Simulation summary

Task: estimate the DD-RSH-CAM result for Ru on Ga's site in zinc-blende GaAs in F-43m.
Answer: no-phonon line energy for electron trapping by the defect in charge state +1 0.94 eV, relaxation energy for electron capture in charge state +1 0.22 eV, average phonon energy ⟨ħω⟩ for electron trapping at a defect of charge +1 21 meV, lower-bound Huang-Rhys factor for capture of an electron by the defect with charge +1 10.1, classical barrier for electron capture by multiphonon emission at a center of charge +1 0.61 eV and peak emission energy E_em for electron capture at charge +1 (if radiative) 0.73 eV

Task: estimate the r²SCAN shifted to the HSE06 gap result for Sr2GdCu2GaO7 in Ima2.
Answer: refractive index n (λ → ∞) 2.12, electronic contribution to the dielectric constant 4.51, n(589 nm) 2.25, long-wavelength Δn 0.310, double refraction for 589 nm light 0.438 and Abbe number V_d 9.8

Task: estimate the HSE result for the lithium iron scandium oxide Li2FeScO4 in Imma.
Answer: theoretical minimum vertical gap between the valence and conduction bands 3.07 eV

Q: What does r²SCAN give for the palladium bismuth arsenide PdBiAs2 in C2/m?
A: The imaginary part of the interband dielectric function at 0.5 eV is 25, the imaginary part of the interband dielectric function at 0.75 eV is 34, the imaginary part of the interband dielectric function at 1 eV is 28, the imaginary part of the interband dielectric function at 1.25 eV is 31, the imaginary part of the interband dielectric function at 1.5 eV is 26 and the imaginary part of the interband dielectric function at 2 eV is 22.